Task: estimate the DFT (r2SCAN) result for Al5Ca (#63).
Answer: volume of the conventional unit cell 484.3 Å³ and number of atoms in the cell 24

Q: What does DFT (PBE) give for ZrV6Ge4Si2 (P6/mmm)?
A: The unit cell volume is 193.2 Å³ and the number of atoms in the cell is 13.

Q: What does DFT (PBEsol) give for CaMgO2 (Pmmn)?
A: The volume of the unit cell (8 atoms) is 92.41 Å³.

Task: estimate the r2SCAN+rVV10 result for As4Rb4SiTi (#23).
Answer: unit cell volume 640.6 Å³, number of atoms in the cell 20 and volume per atom 32.03 Å³

Task: estimate the r2SCAN+D3(BJ) result for 3R-NbSe2.
Answer: unit cell volume (hexagonal axes, Z = 3) 198.4 Å³ and volume per atom 22.04 Å³

Q: What does rVV10 give for BrC5Cl3OS (#14)?
A: The cell volume is 849.7 Å³ and the number of atoms in the cell is 44.

Q: What does PET-OMAD-S (machine-learned potential) give for Cs2ZnCl2Br2 (I4/mmm)?
A: The cell volume (14 atoms) is 447.1 Å³.

Q: What does HSE06+D3 give for MoS2Se2Te2W2 (#8)?
A: The volume of the unit cell (Z = 2) is 376.7 Å³.

Task: estimate the DFT (PBE) result for Ni2Rh3Y (#65).
Answer: volume of the unit cell (12 atoms) 189.5 Å³

Q: What does DFT (r2SCAN) give for B2Pt2Y (#15)?
A: The unit cell volume (20 atoms) is 289.4 Å³.

Task: estimate the DFT (PBEsol) result for FrO2Y (#194).
Answer: cell volume (8 atoms) 149.2 Å³

Q: What does DFT (r2SCAN) give for BaZr4Si2 (P-1)?
A: The volume of the conventional unit cell is 2010 Å³ and the number of formula units Z is 11.